| crystal | space group | method | energy of formation [eV/atom] |
|---|---|---|---|
| Li$_{5}$ReO$_{6}$ | C2/m, monoclinic | r2SCAN | -2.1 |